{"formula": "W4MnSi2", "sg": "Ima2", "xc": "DFT (r2SCAN)", "largest atomic magnetic moment [μ_B]": 2.60, "μ_0M_s [T]": 0.03, "magnitude of the spin polarization at the Fermi level [%]": 20, "energy change from FM to the most stable non-FM ordering [meV per magnetic atom]": -118}
{"formula": "Gd4Mo4O11", "sg": "Pbam", "xc": "DFT (r2SCAN)", "remark": "the magnetic order is undecided", "largest atomic magnetic moment [μ_B]": 6.86, "μ_0M_s [T]": 0.00, "energy change from FM to the most stable non-FM ordering [meV per magnetic atom]": -4}
{"formula": "TaMn3Co4", "sg": "I4/mmm", "xc": "revTPSS", "largest atomic magnetic moment [μ_B]": 2.65, "μ_0M_s [T]": 0.30, "magnitude of the spin polarization at the Fermi level [%]": 11}
{"formula": "Fe3Rh2", "sg": "R-3m", "xc": "DFT (r2SCAN)", "largest atomic magnetic moment [μ_B]": 3.25, "μ_0M_s [T]": 2.01, "magnitude of the spin polarization at the Fermi level [%]": 50, "energy change from FM to the most stable non-FM ordering [meV per magnetic atom]": 216, "lab value": "Fe0.6Rh0.4 (alloy): saturation moment per atom 2.26 μB (0 K)"}
{"formula": "ZnMnSe2", "sg": "R3m", "xc": "DFT (r2SCAN)", "largest atomic magnetic moment [μ_B]": 4.23, "μ_0M_s [T]": 0.00, "energy change from FM to the most stable non-FM ordering [meV per magnetic atom]": -93}
{"formula": "LiFeSe2", "sg": "Cm", "xc": "hybrid DFT (HSE06)", "largest atomic magnetic moment [μ_B]": 3.77, "μ_0M_s [T]": 0.00, "energy change from FM to the most stable non-FM ordering [meV per magnetic atom]": -261}
{"formula": "Mn7OsIr2Ga2", "sg": "P-4m2", "xc": "DFT (r2SCAN)", "largest atomic magnetic moment [μ_B]": 3.70, "μ_0M_s [T]": 0.23, "magnitude of the spin polarization at the Fermi level [%]": 9, "energy change from FM to the most stable non-FM ordering [meV per magnetic atom]": -249}
{"formula": "Th3Bi2N2", "sg": "I4/mmm", "xc": "DFT (r2SCAN)", "remark": "the magnetic order is undecided", "largest atomic magnetic moment [μ_B]": 0.13, "μ_0M_s [T]": 0.01, "magnitude of the spin polarization at the Fermi level [%]": 44, "energy change from FM to the most stable non-FM ordering [meV per magnetic atom]": 0.0}
{"formula": "LiNi4O8", "sg": "F-43m", "xc": "DFT (r2SCAN)", "largest atomic magnetic moment [μ_B]": 0.27, "μ_0M_s [T]": 0.09, "magnitude of the spin polarization at the Fermi level [%]": 100, "energy change from FM to the most stable non-FM ordering [meV per magnetic atom]": 4}
{"formula": "CoTa3Se6", "sg": "P6322", "xc": "DFT (r2SCAN)", "largest atomic magnetic moment [μ_B]": 2.10, "μ_0M_s [T]": 0.00, "magnitude of the spin polarization at the Fermi level [%]": 0.00, "energy change from FM to the most stable non-FM ordering [meV per magnetic atom]": -10}
{"formula": "YMn2Co", "sg": "P-1", "xc": "DFT (r2SCAN)", "largest atomic magnetic moment [μ_B]": 3.44, "μ_0M_s [T]": 0.00, "magnitude of the spin polarization at the Fermi level [%]": 0.00, "energy change from FM to the most stable non-FM ordering [meV per magnetic atom]": -169}
{"formula": "Li2NiMn2AlO8", "sg": "P212121", "xc": "r2SCAN+U", "largest atomic magnetic moment [μ_B]": 2.65, "μ_0M_s [T]": 0.00, "energy change from FM to the most stable non-FM ordering [meV per magnetic atom]": -11}
{"formula": "Au2VSb", "sg": "I4/mmm", "xc": "r2SCAN+rVV10", "largest atomic magnetic moment [μ_B]": 2.60, "μ_0M_s [T]": 0.00, "magnitude of the spin polarization at the Fermi level [%]": 0.00, "energy change from FM to the most stable non-FM ordering [meV per magnetic atom]": -45}
{"formula": "Y2Ge", "sg": "I4/mmm", "xc": "DFT (r2SCAN)", "remark": "the magnetic order is undecided", "largest atomic magnetic moment [μ_B]": 0.12, "μ_0M_s [T]": 0.07, "magnitude of the spin polarization at the Fermi level [%]": 18, "energy change from FM to the most stable non-FM ordering [meV per magnetic atom]": 2}
{"formula": "rutile MnF2", "xc": "DFT (r2SCAN)", "largest atomic magnetic moment [μ_B]": 4.22, "μ_0M_s [T]": 0.00, "energy change from FM to the most stable non-FM ordering [meV per magnetic atom]": -32, "lab value": "ordered moment 5 μB (rutile, for Mn)"}
{"formula": "Rh3F4", "sg": "R3", "xc": "DFT (r2SCAN)", "remark": "the magnetic order is undecided", "largest atomic magnetic moment [μ_B]": 1.55, "μ_0M_s [T]": 0.10, "magnitude of the spin polarization at the Fermi level [%]": 1, "energy change from FM to the most stable non-FM ordering [meV per magnetic atom]": 0.0}
{"formula": "YCo2Cu", "sg": "R-3m", "xc": "DFT (PBEsol)", "largest atomic magnetic moment [μ_B]": 1.17, "μ_0M_s [T]": 0.41, "magnitude of the spin polarization at the Fermi level [%]": 32, "energy change from FM to the most stable non-FM ordering [meV per magnetic atom]": 10}
{"formula": "ZrMnCo4ZnSn", "sg": "P4/mmm", "xc": "DFT (r2SCAN)", "largest atomic magnetic moment [μ_B]": 3.59, "μ_0M_s [T]": 0.00, "magnitude of the spin polarization at the Fermi level [%]": 0.00, "energy change from FM to the most stable non-FM ordering [meV per magnetic atom]": -5}
{"formula": "YPdRuO5", "sg": "P21/c", "xc": "DFT (r2SCAN)", "largest atomic magnetic moment [μ_B]": 1.32, "μ_0M_s [T]": 0.00, "energy change from FM to the most stable non-FM ordering [meV per magnetic atom]": -93}
{"formula": "FePdSbO5", "sg": "Cc", "xc": "r2SCAN+U+rVV10", "largest atomic magnetic moment [μ_B]": 3.89, "μ_0M_s [T]": 0.00, "energy change from FM to the most stable non-FM ordering [meV per magnetic atom]": -71}
{"formula": "Co8GaGe7", "sg": "R3", "xc": "DFT (r2SCAN)", "largest atomic magnetic moment [μ_B]": 0.93, "μ_0M_s [T]": 0.00, "magnitude of the spin polarization at the Fermi level [%]": 0.00, "energy change from FM to the most stable non-FM ordering [meV per magnetic atom]": -9}
{"formula": "Li2GeIrO6", "sg": "P2221", "xc": "DFT (r2SCAN)", "largest atomic magnetic moment [μ_B]": 0.89, "μ_0M_s [T]": 0.00, "energy change from FM to the most stable non-FM ordering [meV per magnetic atom]": -208}
{"formula": "KLiTlFeF6", "sg": "F-43m", "xc": "DFT (r2SCAN)", "largest atomic magnetic moment [μ_B]": 4.02, "μ_0M_s [T]": 0.00, "energy change from FM to the most stable non-FM ordering [meV per magnetic atom]": -2}
{"formula": "Mn2GaAl", "sg": "I4/mmm", "xc": "DFT (r2SCAN)", "largest atomic magnetic moment [μ_B]": 3.32, "μ_0M_s [T]": 0.00, "magnitude of the spin polarization at the Fermi level [%]": 0.00, "energy change from FM to the most stable non-FM ordering [meV per magnetic atom]": -47}
{"formula": "MgMn2Rh2P4", "sg": "P21/m", "xc": "r2SCAN+rVV10", "largest atomic magnetic moment [μ_B]": 2.78, "μ_0M_s [T]": 0.00, "magnitude of the spin polarization at the Fermi level [%]": 0.00, "energy change from FM to the most stable non-FM ordering [meV per magnetic atom]": -129}
{"formula": "Mn2VS4", "sg": "Cmmm", "xc": "r2SCAN+rVV10", "largest atomic magnetic moment [μ_B]": 4.05, "μ_0M_s [T]": 0.00, "magnitude of the spin polarization at the Fermi level [%]": 0.00, "energy change from FM to the most stable non-FM ordering [meV per magnetic atom]": -26}
{"formula": "MgCrVO4", "sg": "Imma", "xc": "r2SCAN+U", "largest atomic magnetic moment [μ_B]": 2.43, "energy change from FM to the most stable non-FM ordering [meV per magnetic atom]": -31}
{"formula": "CrNiC", "sg": "Pbcm", "xc": "DFT (r2SCAN)", "largest atomic magnetic moment [μ_B]": 1.04, "μ_0M_s [T]": 0.00, "magnitude of the spin polarization at the Fermi level [%]": 0.00, "energy change from FM to the most stable non-FM ordering [meV per magnetic atom]": -24}
{"formula": "CsFeBP3O11", "sg": "Pnma", "xc": "r2SCAN+U", "largest atomic magnetic moment [μ_B]": 4.09, "μ_0M_s [T]": 0.00, "energy change from FM to the most stable non-FM ordering [meV per magnetic atom]": -15}
{"formula": "NaFe4In2SbO12", "sg": "P21/c", "xc": "r2SCAN+U", "largest atomic magnetic moment [μ_B]": 3.88, "μ_0M_s [T]": 0.00, "energy change from FM to the most stable non-FM ordering [meV per magnetic atom]": -199}
{"formula": "CuFeSc2O6", "sg": "Cm", "xc": "r2SCAN+U", "largest atomic magnetic moment [μ_B]": 3.97, "μ_0M_s [T]": 0.00, "energy change from FM to the most stable non-FM ordering [meV per magnetic atom]": -32}
{"formula": "Ca2MnO4", "sg": "I4/mmm", "xc": "DFT (r2SCAN)", "largest atomic magnetic moment [μ_B]": 2.36, "μ_0M_s [T]": 0.00, "energy change from FM to the most stable non-FM ordering [meV per magnetic atom]": -87, "lab value": "ordered moment 2 μB (tetragonal, for Mn, 4.2 K)"}